Calculated properties

NaAlNpO5 in C2/c, #15
functional: DFT-r2SCAN
energy above hull: 76 meV/atom
cohesive energy: 5.82 eV/atom
density: 5.49 g/cm³
formation energy with spin-orbit coupling: -2.950 eV/atom

C16H8F4I2N2O2 in P-1, #2
functional: r2SCAN+rVV10
energy above hull: 438 meV/atom
cohesive energy: 5.01 eV/atom
density: 2.33 g/cm³
formation energy with spin-orbit coupling: -0.191 eV/atom

HgCoBr4 in P-42c, #112
functional: r2SCAN+U+rVV10
energy above hull: 50 meV/atom
density: 5.17 g/cm³
formation energy with spin-orbit coupling: -0.559 eV/atom

Tl3La2NpTe6 in C2/m, #12
functional: r2SCAN+rVV10
energy above hull: 1 meV/atom
cohesive energy: 4.17 eV/atom
density: 7.12 g/cm³
formation energy with spin-orbit coupling: -1.164 eV/atom

MgV6O14(OH)2·2H2O in P1, #1
functional: r2SCAN+U
energy above hull: 27 meV/atom
density: 2.97 g/cm³

C11H18N4O5SZn in P-1
functional: r2SCAN+rVV10
energy above hull: 166 meV/atom
cohesive energy: 4.53 eV/atom
density: 1.77 g/cm³

K2PdHgH6 in Fm-3m
functional: DFT-r2SCAN
energy above hull: 35 meV/atom
cohesive energy: 2.26 eV/atom
density: 4.49 g/cm³
formation energy with spin-orbit coupling: -0.230 eV/atom

Fr4ZrSe4 in I-42m, #121
functional: r2SCAN+rVV10
energy above hull: 4 meV/atom
density: 5.46 g/cm³
formation energy with spin-orbit coupling: -1.477 eV/atom

Cs2PbFeBr6 in Immm, #71
functional: r2SCAN+U+rVV10
energy above hull: 30 meV/atom
density: 4.83 g/cm³
formation energy with spin-orbit coupling: -1.380 eV/atom

BaNi3(CO3)4 in R32, #155
functional: r2SCAN+U
energy above hull: 66 meV/atom
density: 4.29 g/cm³

SiO2 in C2/c, #15
functional: DFT-r2SCAN
energy above hull: 12 meV/atom
cohesive energy: 6.46 eV/atom
density: 2.10 g/cm³
observed: SiO2 (amorphous): density 2.27 g/cm³ (300 K); SiO2 (phase not stated): cohesive energy 6.43 eV per atom (heats of formation)

Ca5CoO6 in C2/m, #12
functional: r2SCAN+U
energy above hull: 39 meV/atom
density: 3.77 g/cm³